First-principles data

DSH predicts that MgZnSSe (space group No. 160) has a calculated smallest direct gap of 3.697 eV. HSE06 predicts that quartz-type GeO<sub>2</sub> (ε<sub>biax</sub> = +1.5% in the (0001) plane) has a lowest Γ-point phonon frequency excluding acoustic modes (imaginary reported as negative) of 112.4 cm^-1. HSE06 gives FeBrCl<sub>2</sub> (space group No. 74) a calculated direct band gap of 1.76 eV. rigid-ion Morse (force field) gives Ba<sub>4</sub>Ge<sub>3</sub>O<sub>10</sub> (space group No. 139) a single-crystal elastic constant C44 of 54.08 GPa, a VRH Poisson's ratio of 0.319, an aggregate compressional wave velocity V<sub>P</sub> of 5.717 km/s, a v<sub>t</sub> (polycrystal) of 2.950 km/s and a Θ<sub>D</sub> (elastic) of 417.4 K. r2SCAN gives O-terminated diamond(110) covered by TaPd<sub>3</sub> a specific interface energy γ<sub>i</sub> of 0.65 J/m2. MACE-MPA-0 (machine-learned potential) predicts that NbAgCo<sub>2</sub>Ni<sub>2</sub> (space group No. 44) has a v<sub>t</sub> (polycrystal) of 3.084 km/s and a Θ<sub>D</sub> (elastic) of 438.1 K. r2SCAN+U gives Ce<sub>4</sub>WO<sub>10</sub> (space group No. 87) an O 2p electron count per atom (filled states) of 4.7 and an occupied O 2p band center relative to the valence band maximum of -2.96 eV. r2SCAN+rVV10 gives Na<sub>3</sub>ScI<sub>4</sub>Br<sub>2</sub> (space group No. 5) an energy above the hull (EAH) of 25 meV atom⁻¹, a cohesion energy of 3.21 eV atom⁻¹, a density ρ of 3.84 g/cm^3 and a ΔH<sub>f</sub> (incl. SOC) of -1.559 eV atom⁻¹.